Simulation summary

SmCrS3 [Pnma] by DFT-r2SCAN => formation energy -1.73 eV per atom
BaSb2 [P21/m] by r2SCAN with spin–orbit coupling (remark: The undoped crystal's own electrons and holes change the coefficient by 10 μV/K or more up to 10²⁰ per cm³ at 300 K, up to 10²⁰ at 600 K and up to 10²⁰ at 900 K, and the second set's often at heavier doping and lower temperature too. Those values, of which some even have their sign reversed, hang on the overlap, and on giving electrons and holes the same relaxation time. r2SCAN can close a real gap. HSE06 gives these bands no gap) => undoped conductivity over relaxation time (300 K) 10 ×10¹⁸ per Ω m s, undoped conductivity over relaxation time (600 K) 14 ×10¹⁸ per Ω m s, undoped conductivity over relaxation time (900 K) 19 ×10¹⁸ per Ω m s
K2NiF4-type Ca2SiO4 [I4/mmm], at 600 K by DFT-r2SCAN => cubic forces at classical thermal displacements percent of harmonic 17, four phonon percent of heat carrying phonons scattering 13, tunnelling percent of conductivity 9
BaVSeS2 [Amm2] by DFT-r2SCAN => states at the Fermi level 0.42 per eV per atom
AlTiV2O6 [R3] by r2SCAN+U => elastic constant (C11) 354 GPa, elastic constant (C12) 161 GPa, elastic constant (C13) 150 GPa, elastic constant (C33) 339 GPa, elastic constant (C44) 84.1 GPa, elastic constant (C14) 4.4 GPa
Y2Mg2Ru [I4/mmm] by r2SCAN+rVV10 => formation energy -0.23 eV per atom
RhPd3Sb2 [C2/m] by DFT-r2SCAN => resistivity times mean free path along worst axis 20.3 ×10⁻¹⁶ Ω m²
La3Al2Ga2 [Immm] by DFT-PBEsol => formation energy -0.50 eV per atom
C8H6ClN3O [P-1] by r2SCAN+rVV10 => mean Bader basin volume (C) 9.2 Å³, mean Bader basin volume (H) 5.1 Å³, mean Bader basin volume (O) 18.3 Å³, mean Bader basin volume (N) 12.8 Å³, mean Bader basin volume (Cl) 31.2 Å³
NiRhAl2 [P4/mmm], (102) surface, no spin by DFT-r2SCAN => work function 4.92 eV
BaAg2VSeS3 [P1] by DFT-r2SCAN => resistivity times mean free path along worst axis 501 ×10⁻¹⁶ Ω m², spin polarisation of current 19 %
RbPrS2 [R-3m] by r2SCAN+rVV10 => highest vibration at Γ, without the longitudinal shift 259 cm⁻¹, frequency of the strongest Raman line 207 cm⁻¹, scattering efficiency of the strongest Raman line above 50 cm⁻¹ 298.5 10⁻⁹ per cm and steradian, share of the strongest Raman line in the spectrum's area 83 %, scattering efficiency of all the Raman lines above 50 cm⁻¹, longitudinal ones aside 360.7 10⁻⁹ per cm and steradian
Mg2VO3 [Immm] by r2SCAN+U => electron density of states mass 0.39 m_e, effective density of conduction states at 300 K 6e+18 per cm³, distance to the next conduction band of its spin 1.05 eV, hole mass 7.3 m_e, hole density of states mass 9.8 m_e, effective density of valence states at 300 K 7.8e+20 per cm³
Zn2ZrTiTe6 [C2/m] by r2SCAN+rVV10 => volume 30.3 Å³ per atom
CaIr2Si [I41/amd] by DFT-r2SCAN => mean Bader charge (Ca) 1.43 e, mean Bader charge (Ir) -1.40 e, mean Bader charge (Si) 1.37 e
Zr3V2Ga3 [P63/mcm] by DFT-r2SCAN => formation energy -0.52 eV per atom
perovskite LaRhO3, spin-restricted by DFT-r2SCAN => density 7.68 g/cm³, cohesive energy 5.97 eV/atom; vs experiment: LaRhO3 (perovskite, Pnma): density 7.866 g/cm³ (from unit-cell volume)
Ni2AlSi [Fm-3m] by DFT-r2SCAN => density 6.42 g/cm³, energy above competing phases 46 meV/atom, cohesive energy 4.93 eV/atom, states at Fermi level 0.28 per eV per atom
Sc3AlB(210) slab [Pm-3m] by DFT-r2SCAN => work function 2.87 eV
CuC10N3H9Cl2 [C2] by r2SCAN+rVV10 shifted to the HSE06 gap => refractive index at long wavelengths 1.86, electronic permittivity 3.44, refractive index at 589 nm 1.93, birefringence at long wavelengths 0.427, birefringence at 589 nm 0.481, onset of direct absorption at 1 per μm 2.41 eV
BaTa2N4 [Cc] by DFT-r2SCAN (remark: signs depend on the cell's orientation) => piezoelectric strain coefficient (d31) 34.7 pC/N, piezoelectric strain coefficient (d32) -19.3 pC/N, piezoelectric strain coefficient (d33) -41.8 pC/N, piezoelectric strain coefficient (d35) -10.9 pC/N
6H-SiC(0001) covered by MgB2 by r2SCAN with HSE06 band edges (remark: this method failed its lab check) => electron barrier 1.78 eV, hole barrier 1.13 eV
wolframite-type MnReO4 [P2/c] by r2SCAN+U shifted to the HSE06 gap => refractive index at 589 nm (at 19° from c) 1.80, refractive index at 589 nm (at 5° from b) 2.61, refractive index at 589 nm (at 21° from a) 2.74
YAgTe2 [P-421m] by DFT-HSE06 => computed least direct gap 1.48 eV